First-principles data

[r²SCAN+U] ferric oxide in Pnma: volume of the conventional unit cell = 343.6 Å³, number of formula units Z = 4
[PET-OMAD-S (machine-learned potential)] chalcopyrite magnesium silicon arsenide: volume of the conventional unit cell (16 atoms) = 374.0 Å³
[DFT (r2SCAN)] Al2Hf3 in P4/mbm: volume of the conventional unit cell (10 atoms) = 196.2 Å³, volume per atom = 19.62 Å³
[B3LYP] BiAl27P26 in F-43m: volume of the conventional unit cell = 4614 Å³, number of formula units Z = 4
[rVV10] ReNBr in P-6m2: volume of the conventional unit cell = 89.14 Å³, number of atoms in the cell = 6, volume per atom = 14.86 Å³
[r²SCAN+SOC] AlCu5 in P-62m: volume of the conventional unit cell (Z = 1) = 71.06 Å³, volume per atom = 11.84 Å³
[DFT (r2SCAN)] CoY4Si2 in P-6: volume of the conventional unit cell = 974.4 Å³, number of atoms in the cell = 42, volume per atom = 23.20 Å³
[HSE03] Al3CdY3Ge2 in P-62m: volume of the conventional unit cell (Z = 1) = 188.7 Å³
[DFT (PBEsol)] Rh2BaO6 in P-31m: volume of the conventional unit cell (Z = 1) = 131.2 Å³, volume per atom = 14.58 Å³
[DFT (PBE)] Pd2GeSi in P4/mmm: volume of the conventional unit cell = 61.60 Å³, number of atoms in the cell = 4
[DFT (r2SCAN)] Cs2LaAcO4 in P-3m1: volume of the conventional unit cell = 175.8 Å³, number of formula units Z = 1
[r²SCAN+rVV10] Sn3Ge3Se2Te4 in Cm: volume of the conventional unit cell (Z = 2) = 677.1 Å³